Computed values

crystal	symmetry	case	method	remark	result	experiment
BaBiAlS4	C2/m, No. 12	-	HSE06	-	calculated smallest direct gap 2.339 eV	-
K3NaV2Cl9	C2/m, No. 12	-	r²SCAN+U+rVV10	-	main component V_zz of the EFG tensor at Na -0.122 ×10²¹ V/m²; sodium electric field gradient (EFG) asymmetry parameter 0.16; magnitude of the Na quadrupole coupling constant 0.306 MHz; maximum sodium nuclear quadrupole resonance (NQR) frequency 0.154 MHz; main component V_zz of the EFG tensor at V -3.75 ×10²¹ V/m²; vanadium electric field gradient (EFG) asymmetry parameter 0.13	-
BaLaS2F	P4/nmm, No. 129	-	r²SCAN+rVV10	-	m_e* (∥ ab) 0.34 m0	-
Mg10Zn3Ga3	P-62m, No. 189	(10-12) facet	RPBE	-	DFT (RPBE) adsorption energy for H* -0.05 eV	-
IrInO4	P2/c, No. 13	Vac_{Ir}^0 center, relative to the pure elements, supercell of 24 atoms	HSE06	doubtful: it includes the strain energy of another functional's geometry	formation energy E_f 8.42 eV	-
C18H28CoN6O12	P-1, No. 2	-	r²SCAN+rVV10	-	closest H–O contact distance 0.97 Å; closest N–H contact distance 1.06 Å; closest H–C contact distance 1.09 Å; closest C–O contact distance 1.24 Å; closest N–C contact distance 1.33 Å; closest N–Co contact distance 2.07 Å	-
PuTa3O10	Fddd	-	r2SCAN	-	separation of the two highest valence bands in the VBM spin channel 0.00 eV; separation of the valence-band edges of the two spin channels 0.99 eV	-
RbSrMnCl5	C2/c, No. 15	-	r²SCAN+U+rVV10	-	E_above_hull 90 meV per atom; density 2.61 g/cm³	-
YAsTe	Pnma, No. 62	-	HSE06 + spin-orbit coupling	-	Seebeck coefficient S_b of the undoped material at 300 K -20 μV/K; Seebeck coefficient S_b of the undoped material at 600 K -49 μV/K; Seebeck coefficient S_b of the undoped material at 900 K -72 μV/K	-
TaNiB2	Pnma, No. 62	-	r²SCAN + spin-orbit coupling	The undoped crystal's own electrons and holes change the coefficient by 10 μV/K or more up to 10²¹ per cm³ at 300 K, up to 10²¹ at 600 K and up to 10²¹ at 900 K, and the second set's often at heavier doping and lower temperature too. Those values hang on the overlap, and on giving electrons and holes the same relaxation time. r2SCAN can close a real gap. HSE06 gives these bands no gap	300 K conductivity-to-relaxation-time ratio (undoped) 180 ×10¹⁸ per Ω m s; 600 K conductivity-to-relaxation-time ratio (undoped) 180 ×10¹⁸ per Ω m s; 900 K conductivity-to-relaxation-time ratio (undoped) 190 ×10¹⁸ per Ω m s	-
Ca2CuGa7	P4mm, No. 99	-	r2SCAN	-	stiffness coefficient c11 106 GPa; stiffness coefficient c12 50.1 GPa; stiffness coefficient c13 40.1 GPa; stiffness coefficient c33 144 GPa; stiffness coefficient c44 34.0 GPa; stiffness coefficient c66 37.5 GPa	-
Ag2Au3In	Cmmm, No. 65	-	r2SCAN	-	stiffness coefficient c11 139 GPa; stiffness coefficient c12 91.9 GPa; stiffness coefficient c13 114 GPa; stiffness coefficient c22 138 GPa; stiffness coefficient c23 113 GPa; stiffness coefficient c33 129 GPa	-
TiNbPd2	P4/mmm, No. 123	-	r2SCAN	-	unscreened Drude plasma energy 5.32 eV; minimum Drude plasma frequency over polarization directions 4.51 eV; lowest plasmon energy 11.53 eV; localised surface plasmon Q factor (−ε_1/ε_2) for 633 nm light 0.64; solar absorptance α_s (opaque) 34 %; T_vis of a 10 nm film 29 %	-
Ca2Ir4GeAs3	P-4m2	-	r2SCAN	-	arsenic 4s occupation number per atom 1.6; band center ε_4s − E_F of occupied As states -12.56 eV; arsenic 4p occupation number per atom 3.6; band center ε_4p − E_F of occupied As states -5.07 eV	-
V2Mn5Co2Al3	Immm, No. 71	-	r2SCAN	-	magnetization M 0.15 Bohr magnetons per atom	-
SrNi2Ge	R-3m, No. 166	-	TPSS	-	density of electronic states g(E) within roughly 0.4 eV on either side of the Fermi level 0.622 states/eV per atom	-
La6Pd5Ag	Immm	-	r2SCAN	-	reflectance at 450 nm 49 %; reflectance at 550 nm 53 %; reflectance at 633 nm 47 %; reflectance at 650 nm 46 %	-
WZrSe4	Cmm2	-	r²SCAN+rVV10	-	density 7.035 g/cm³; average nearest-neighbour interatomic distance 2.578 Å; a-axis length 3.469 Å; b 13.21 Å; cell parameter along the c axis 6.088 Å; ⟨d⟩ from the Zr site to its 6 NNs 2.678 Å	-
CaPu4O12	C2/m, No. 12	-	r²SCAN+U	-	main component V_zz of the EFG tensor at Ca 2.19 ×10²¹ V/m²; calcium electric field gradient (EFG) asymmetry parameter 0.82; magnitude of the Ca quadrupole coupling constant 2.16 MHz; maximum calcium nuclear quadrupole resonance (NQR) frequency 0.430 MHz	-
HfZrI4Cl2	C2, No. 5	(001) biaxial strain, ε = +2%	rev-vdW-DF2	doubtful	density of electronic states g(E) within roughly 0.2 eV on either side of the Fermi level 0.517 states/eV per atom	-
K4VBr6	R-3c, No. 167	-	r²SCAN+U+rVV10	-	potassium 3p occupation number per atom 6.0; centre of gravity of the occupied K 3p states with respect to the top of the valence band -13.22 eV; vanadium 3d occupation number per atom 3.6; centre of gravity of the occupied V 3d states with respect to the top of the valence band -0.68 eV; bromine 4p occupation number per atom 5.7; centre of gravity of the occupied Br 4p states with respect to the top of the valence band -2.48 eV	-
InGaP (In content 18.75%)/GaAsP (P content 43.75%) heterojunction, strained to GaP (001)	-	-	HSE06 + spin-orbit coupling	-	electron barrier from the first layer into the second layer 0.038 eV; hole barrier from the first layer into the second layer -0.349 eV; calculated bandgap of the first layer 2.075 eV; calculated bandgap of the second layer 1.764 eV	-
VHO	F-43m	-	r²SCAN + spin-orbit coupling	-	m_L(V) with spins along the a direction -0.021 μ_B	-
C15 HfW2	-	-	r2SCAN	-	H2O adsorption energy (r2SCAN) -1.12 eV	-
skutterudite Sn3Ir2Se3	R-3, No. 148	T = 300 K	r2SCAN	-	lattice heat conductivity 7.5 W/m·K; lattice thermal conductivity without isotope scattering 7.6 W/m·K; κ_lat (grain size 100 nm) 3.0 W/m·K; lattice thermal diffusivity 4.4 mm²/s; volumetric specific heat at constant volume 1.72 MJ/(m³ K); heat-capacity-weighted anharmonic linewidth-to-frequency ratio in percent 0.48	-
LaNbSi3	P63/mmc, No. 194	-	r2SCAN	-	average interband ε₂ between 800 and 2500 nm 20	-
Mg5Rh2Pt	Pbam	-	r2SCAN	-	real part ε_1 of the complex permittivity for 633 nm light -2.6; imaginary permittivity ε″ at 633 nm 18	-
Fe13Si2	P-1, No. 2	(11-2) facet	r2SCAN	-	work function φ 4.76 eV	-
Zn4P6N12S	I-43m, No. 217	S_{i} center	r²SCAN with HSE06 band edges	-	ZPL energy for hole capture by the -1 charge state 4.07 eV; Franck-Condon shift d_FC for capture of a hole by a center of charge -1 1.38 eV; average vibrational quantum for hole capture by a center of charge -1 37 meV; lower-bound estimate of the Huang–Rhys parameter S for hole trapping in charge state -1 36.9; classical energy barrier for hole capture by multiphonon emission at charge -1 1.32 eV; luminescence peak if a centre of charge -1 captures a hole radiatively 2.69 eV	-
CaAl2O4	P21/c	-	r2SCAN	-	formation enthalpy -3.32 eV per atom	formation enthalpy -2323 kJ/mol (monoclinic)
Rh2S3	Pbcn	-	r²SCAN + spin-orbit coupling	The undoped crystal's own electrons and holes change the coefficient by 10 μV/K or more up to 10¹⁹ per cm³ at 600 K and up to 10²⁰ at 900 K, and the second set's often at heavier doping and lower temperature too. Those values hang on the gap, and on giving electrons and holes the same relaxation time. r2SCAN usually makes a gap too narrow	Seebeck tensor component S_cc at 300 K without doping 340 μV/K; Seebeck tensor component S_cc at 600 K without doping 112 μV/K	-
Ba12SrCa6	R-3, No. 148	-	r2SCAN	-	average Bader charge of Ba 0.36 e; average Bader charge of Ca -0.63 e	-